DFT results

formula & space group & theory & result \\
\hline
Cr1 Mg1 S4 Sc1 & Imma & r²SCAN & minimum magnesium–sulfur bond distance d$_{min}$ 2.41 Å; minimum chromium–sulfur bond distance d$_{min}$ 2.44 Å; minimum scandium–sulfur bond distance d$_{min}$ 2.55 Å \\
Al3 As2 Cu1 Se2 & P$\bar{4}$m2 & r²SCAN & minimum optical phonon frequency ω$_{min}$ at the Γ point (imaginary modes negative) 61.30 cm^-1; average ε$_∞$ 7.587; long-wavelength refractive index n$_∞$ averaged over polarisation directions 2.755 \\